{"compound": "TiNb3Hf3C7", "space_group": "Cm, no. 8", "system": "neutral C-site vacancy (V_C) (site 5 of 7), 42-site supercell", "method": "r2SCAN", "mean outward displacement of first-shell atoms from the defect site [Å]": 0.160, "maximum host-atom displacement [Å]": 0.170}
{"compound": "TaRuCo", "space_group": "P63/mmc", "system": "neutral Co vacancy, 36-atom cell", "method": "r2SCAN", "mean outward displacement of first-shell atoms from the defect site [Å]": -0.003, "maximum host-atom displacement [Å]": 0.139}
{"compound": "MnMg5S6", "space_group": "C2/m, no. 12", "system": "neutral Mg-site vacancy (V_Mg) (site 2 of 3), 36-site supercell", "method": "HSE06", "mean outward displacement of first-shell atoms from the defect site [Å]": 0.132, "maximum host-atom displacement [Å]": 0.244}
{"compound": "AlGaRh2Fe2Ti2", "space_group": "P-4m2, no. 115", "system": "neutral Ti-on-Fe antisite defect (Ti_Fe), 32-site supercell", "method": "r2SCAN", "remark": "doubtful", "mean outward displacement of first-shell atoms from the defect site [Å]": 0.072, "maximum host-atom displacement [Å]": 0.085}
{"compound": "In5CoYb", "space_group": "P4/mmm, no. 123", "system": "neutral Co-site vacancy (V_Co), 28-site supercell", "method": "r2SCAN", "mean outward displacement of first-shell atoms from the defect site [Å]": -0.009, "maximum host-atom displacement [Å]": 0.012}
{"compound": "Co2P2O7", "space_group": "P21/c, no. 14", "system": "neutral O-site vacancy (V_O) (site 4 of 4), 44-site supercell", "method": "HSE06", "remark": "not the ground state", "mean outward displacement of first-shell atoms from the defect site [Å]": -0.215, "maximum host-atom displacement [Å]": 0.249}
{"compound": "AlY2MgN", "space_group": "P4/mmm, no. 123", "system": "neutral Mg-site vacancy (V_Mg), 30-site supercell", "method": "r2SCAN", "mean outward displacement of first-shell atoms from the defect site [Å]": 0.128, "maximum host-atom displacement [Å]": 0.128}
{"compound": "Pb3Zr5Te", "space_group": "P63/mcm, no. 193", "system": "neutral Zr-site vacancy (V_Zr) (8-fold site), 36-site supercell", "method": "r2SCAN", "mean outward displacement of first-shell atoms from the defect site [Å]": -0.084, "maximum host-atom displacement [Å]": 0.111}